DFT-r2SCAN predicts that Zn2MoTi (space group P4/mmm, #123) has a cell volume (Z = 1) of 58.48 Å³.
DFT-r2SCAN predicts that BaInSi (space group Imma) has a unit cell volume (Z = 4) of 347.8 Å³.
r²SCAN+rVV10 predicts that MnAs4 (space group P-1, #2) has a volume of the conventional unit cell (10 atoms) of 178.7 Å³.
SevenNet-l3i5 (machine-learned potential) gives HfSe2 (space group I41/amd) a unit cell volume (Z = 4) of 323.2 Å³ and a volume per atom of 26.93 Å³.
HSEsol gives TiGe2 (space group I4/mmm, #139) a cell volume V (Z = 2) of 92.71 Å³.
HSE12s gives WNb5 (space group C2/m, #12) a unit cell volume of 208.9 Å³ and a number of formula units Z of 2.
DFT-r2SCAN gives BeSiP2 (space group Pna2_1, #33) a unit cell volume of 801.1 Å³ and a number of atoms in the cell of 48.
DFT-PBEsol predicts that BeCo2Fe (space group Fm-3m, #225) has a unit cell volume (16 atoms) of 156.0 Å³.